GaAlS3 in R-3 / revPBE+D3(BJ) / cell volume V (hexagonal axes, Z = 6): 516.8 Å³ / volume per atom: 17.23 Å³
CeFe2Ge2 in I4/mmm / PBEsol / conventional cell volume: 157.9 Å³ / number of formula units Z: 2 / volume per atom: 15.79 Å³
In in P6/mmm / PBE+D3 / volume of the unit cell (3 atoms): 80.00 Å³
GeTiO3 in Pm-3m / r²SCAN / conventional cell volume: 57.43 Å³ / number of atoms in the cell: 5 / volume per atom: 11.49 Å³